{"compound": "InPt4Eu", "space_group": "No. 216", "method": "r2SCAN", "formation energy [eV/atom]": -0.78}
{"compound": "wurtzite AlN", "space_group": "P63mc", "system": "Be on Al's site next to Ge on Al's site", "method": "HSE06", "metastable transition level above valence band (-1/-2) [eV]": 4.67, "metastable transition level below conduction band (-1/-2) [eV]": 0.93}
{"compound": "Al2Pd2MgBa", "space_group": "No. 164", "method": "r2SCAN", "density [g/cm³]": 5.302, "mean distance to the nearest neighbour [Å]": 2.790, "lattice constant a [Å]": 4.443, "lattice constant c [Å]": 7.848, "mean distance from the Pd site to its 7 nearest neighbours [Å]": 2.686}
{"compound": "Rh2SrAs2", "space_group": "No. 129", "method": "r2SCAN", "plasma frequency [eV]": 4.08, "rms Fermi velocity [×10⁵ m/s]": 4.85, "resistivity times mean free path [×10⁻¹⁶ Ω m²]": 15.2, "lowest plasma frequency [eV]": 2.50, "highest plasma frequency [eV]": 4.68, "resistivity times mean free path along best axis [×10⁻¹⁶ Ω m²]": 11.4}
{"compound": "Ga3Mn2", "space_group": "No. 164", "system": "(0001) biaxial strain, ε_∥ = -3.6%, ε_⊥ = 0", "method": "PBEsol", "density of states within about 0.2 eV of the Fermi level [states/eV per atom]": 0.580, "spin polarisation near the Fermi level [%]": 24.89, "largest spin moment on one atom [μB]": 1.538, "magnetocrystalline anisotropy (positive for an easy axis) [meV/atom]": 0.021, "magnetocrystalline anisotropy per volume (positive for an easy axis) [MJ/m³]": 0.257, "orbital moment of the most magnetic element [μB]": 0.021}
{"compound": "AuTi", "space_group": "No. 123", "system": "(100) face, half a plane of Au termination above Ti", "method": "r2SCAN", "surface energy [J/m2]": 1.76}
{"compound": "Ba2RbCsP2", "space_group": "No. 115", "method": "AFQMC", "cohesive energy [eV/atom]": 2.728}
{"compound": "RuTi2Sr2N5", "space_group": "No. 71", "system": "double counting: fixed, bands: r2scan, kelvin: 600", "method": "r2SCAN+DMFT at 600 K with a fixed double counting", "magnetic ions' share of the states at the poorer edge of the gap by DMFT, taken as 0 if there is no gap or a wide band sets it [%]": 0.00}
{"compound": "P213 PtAl(100) on Fm-3m PbSe(100)", "method": "r2SCAN+rVV10", "shortest distance across [Å]": 2.63}
{"compound": "Co2HfSc", "space_group": "No. 225", "method": "r2SCAN + spin-orbit coupling", "orbital moments (spins along a, Sc) [μB]": -0.016, "orbital moments (spins along a, Hf) [μB]": -0.006, "orbital moments (spins along a, Co) [μB]": 0.047}
{"compound": "CdRbB3O6", "space_group": "No. 15", "method": "r2SCAN", "electrons per atom (filled shells, O 2p)": 5.0, "band centre from the valence band top (filled shells, O 2p) [eV]": -2.87}
{"compound": "Zn2MgTe3", "space_group": "No. 9", "system": "lithium-for-magnesium substitution, growth conditions giving the lowest defect formation energy", "method": "r2SCAN+rVV10 with HSE06 band edges", "formation energy with Fermi level at valence band top (charge 0) [eV]": 1.10, "formation energy with Fermi level at valence band top (charge -1) [eV]": 1.18}
{"compound": "AlRh2Nb", "space_group": "No. 123", "system": "(110) face, 4.1 Å slab", "method": "LDA", "work function [eV]": 4.73}
{"compound": "RhGaCuO4", "space_group": "No. 74", "method": "r2SCAN+U", "electrons per atom (filled shells, Rh 4d)": 7.3, "band centre from the valence band top (filled shells, Rh 4d) [eV]": -2.26, "electrons per atom (filled shells, O 2p)": 5.0, "band centre from the valence band top (filled shells, O 2p) [eV]": -4.18}
{"compound": "InCuKCl6", "space_group": "No. 5", "method": "r2SCAN + spin-orbit coupling", "orbital moments (spins along [0.77 0 1], Cu) [μB]": 0.026, "orbital moments (spins along b, Cu) [μB]": 0.026}
{"compound": "Ag2SrSi2", "space_group": "No. 139", "method": "r2SCAN", "resistivity rise at 300 K [% per K]": 0.38, "resistivity at 77 K [μΩ cm]": 1.4, "resistivity of 8nm wire along best of three axes at 300 K [μΩ cm]": 22, "current weighted mean free path at 300 K [nm]": 15, "Drude lifetime at 300 K [fs]": 17, "electronic thermal conductivity by Wiedemann Franz at 300 K [W/(m K)]": 72}
{"compound": "HfMg3Sc12", "space_group": "No. 123", "method": "r2SCAN", "largest spin moment within a sphere [μB]": 0.53}
{"compound": "In0.6875Al0.3125As0.9375Sb0.0625/GaAs0.4375Sb0.5625 on InP(001)", "method": "HSE06 + spin-orbit coupling", "electron barrier from the first layer into the second [eV]": 0.260, "hole barrier from the first layer into the second [eV]": -0.431, "theoretical first layer's gap [eV]": 0.864, "theoretical second layer's gap [eV]": 0.693}
{"compound": "C10H7Br2NO2", "space_group": "P-1", "method": "r2SCAN+rVV10", "energy above hull [meV/atom]": 273, "cohesive energy [eV/atom]": 5.03, "density [g/cm³]": 2.19}
{"compound": "C4H10Cl2S2Zn", "space_group": "No. 14", "method": "r2SCAN+rVV10", "mean electron effective mass [m_e]": 3.50}
{"compound": "Sr5Ga6O14", "space_group": "P21/c", "system": "interstitial H", "method": "r2SCAN with HSE06 band edges", "transition level above valence band (+1/-1) [eV]": 3.63, "transition level below conduction band (+1/-1) [eV]": 1.13}
{"compound": "ThCe3Na4S8", "space_group": "No. 166", "method": "r2SCAN", "sizes of spin moments (with spin-orbit coupling, Ce) [μB]": 1.07, "net spin moment (with spin-orbit coupling) [μB per formula unit]": 3.79}
{"compound": "amorphous Se0.47As0.29Sb0.24", "method": "a learned potential", "density [g/cm³]": 4.843, "number density [atoms/nm³]": 33.118, "mean coordination": 2.634}
{"compound": "RbPuI4", "space_group": "C2/m", "method": "r2SCAN+rVV10", "hole mass (along b) [m_e]": 9.1, "hole mass (at 16° from [101]) [m_e]": 40}